{"formula": "rock salt NTi", "sg": "Fm-3m", "case": "+2.4% uniaxial strain along [111]", "xc": "RPBE", "resistivity times mean free path, ρλ (in the basal plane) [10⁻¹⁶ Ω m²]": 5.832, "resistivity times mean free path, ρλ (along c) [10⁻¹⁶ Ω m²]": 6.337}
{"formula": "fcc Ir", "sg": "Fm-3m", "case": "+2.4% uniaxial strain along [001]", "xc": "DFT-r2SCAN", "resistivity times mean free path, ρλ (in the basal plane) [10⁻¹⁶ Ω m²]": 3.862, "resistivity times mean free path, ρλ (along c) [10⁻¹⁶ Ω m²]": 3.619, "energy relative to the unstrained cell [meV/atom]": 12.53, "uniaxial stress, positive in tension [GPa]": 11.65}
{"formula": "PtZn", "sg": "P4/mmm", "case": "on the lattice of NiZn", "xc": "DFT-r2SCAN", "resistivity times mean free path, ρλ (in the basal plane) [10⁻¹⁶ Ω m²]": 12.83, "resistivity times mean free path, ρλ (along c) [10⁻¹⁶ Ω m²]": 6.740}
{"formula": "MoSiW", "sg": "R3m", "xc": "DFT-r2SCAN", "resistivity times mean free path, ρλ (in the basal plane) [10⁻¹⁶ Ω m²]": 5.861, "resistivity times mean free path, ρλ (along c) [10⁻¹⁶ Ω m²]": 5.617}
{"formula": "Ag3Sn", "sg": "P-3m1", "xc": "DFT-PBEsol", "resistivity times mean free path, ρλ (in the basal plane) [10⁻¹⁶ Ω m²]": 8.928, "resistivity times mean free path, ρλ (along c) [10⁻¹⁶ Ω m²]": 10.90}
{"formula": "ε-H2Hf", "case": "+0.8% biaxial strain in the (001) plane", "xc": "DFT (LDA)", "resistivity times mean free path, ρλ (in the basal plane) [10⁻¹⁶ Ω m²]": 19.27, "resistivity times mean free path, ρλ (along c) [10⁻¹⁶ Ω m²]": 17.79, "energy relative to the unstrained cell [meV/atom]": 0.673, "mean in-plane stress, positive in tension [GPa]": 1.675}
{"formula": "bcc Ta", "case": "+1% biaxial strain in the (001) plane, other dimensions held", "xc": "DFT-PBE", "resistivity times mean free path, ρλ (in the basal plane) [10⁻¹⁶ Ω m²]": 4.421, "resistivity times mean free path, ρλ (along c) [10⁻¹⁶ Ω m²]": 4.300, "energy relative to the unstrained cell [meV/atom]": 4.492, "mean in-plane stress, positive in tension [GPa]": 4.025}
{"formula": "ordered W0.5Mo0.5N", "sg": "P3m1", "xc": "DFT-r2SCAN", "resistivity times mean free path, ρλ (in the basal plane) [10⁻¹⁶ Ω m²]": 10.72, "resistivity times mean free path, ρλ (along c) [10⁻¹⁶ Ω m²]": 6.944}
{"formula": "PdSiGe", "sg": "I-4m2", "case": "on the lattice of PdPtGe", "xc": "DFT-PBEsol", "resistivity times mean free path, ρλ (in the basal plane) [10⁻¹⁶ Ω m²]": 11.80, "resistivity times mean free path, ρλ (along c) [10⁻¹⁶ Ω m²]": 10.84}
{"formula": "B1 CTi", "case": "+2.4% biaxial strain in the (001) plane, other dimensions held", "xc": "DFT-PBEsol", "resistivity times mean free path, ρλ (in the basal plane) [10⁻¹⁶ Ω m²]": 24.05, "resistivity times mean free path, ρλ (along c) [10⁻¹⁶ Ω m²]": 25.57, "energy relative to the unstrained cell [meV/atom]": 22.19, "mean in-plane stress, positive in tension [GPa]": 14.08}
{"formula": "AgLi", "sg": "I41/amd", "case": "on the lattice of AgAl", "xc": "DFT-PBEsol", "resistivity times mean free path, ρλ (in the basal plane) [10⁻¹⁶ Ω m²]": 12.30, "resistivity times mean free path, ρλ (along c) [10⁻¹⁶ Ω m²]": 8.456}
{"formula": "CY2", "sg": "R-3m", "case": "-1.5% uniaxial strain along [0001]", "xc": "DFT-r2SCAN", "resistivity times mean free path, ρλ (in the basal plane) [10⁻¹⁶ Ω m²]": 17.74, "resistivity times mean free path, ρλ (along c) [10⁻¹⁶ Ω m²]": 48.05, "energy relative to the unstrained cell [meV/atom]": 1.785, "uniaxial stress, positive in tension [GPa]": -1.707}
{"formula": "Mo", "sg": "Im-3m", "case": "+1.6% biaxial strain in the (001) plane, other dimensions held", "xc": "DFT-r2SCAN", "resistivity times mean free path, ρλ (in the basal plane) [10⁻¹⁶ Ω m²]": 6.607, "resistivity times mean free path, ρλ (along c) [10⁻¹⁶ Ω m²]": 6.494, "energy relative to the unstrained cell [meV/atom]": 15.76, "mean in-plane stress, positive in tension [GPa]": 9.622}
{"formula": "NiAs-type PtSn", "case": "-3.6% biaxial strain in the (0001) plane", "xc": "DFT-PBEsol", "resistivity times mean free path, ρλ (in the basal plane) [10⁻¹⁶ Ω m²]": 8.786, "resistivity times mean free path, ρλ (along c) [10⁻¹⁶ Ω m²]": 15.01, "energy relative to the unstrained cell [meV/atom]": 45.75, "mean in-plane stress, positive in tension [GPa]": -9.832}
{"formula": "hcp Cd", "case": "+0.8% uniaxial strain along [0001]", "xc": "DFT-PBE", "resistivity times mean free path, ρλ (in the basal plane) [10⁻¹⁶ Ω m²]": 12.17, "resistivity times mean free path, ρλ (along c) [10⁻¹⁶ Ω m²]": 12.52}
{"formula": "BV2", "sg": "P-3m1", "xc": "DFT-PBEsol", "resistivity times mean free path, ρλ (in the basal plane) [10⁻¹⁶ Ω m²]": 7.215, "resistivity times mean free path, ρλ (along c) [10⁻¹⁶ Ω m²]": 14.08}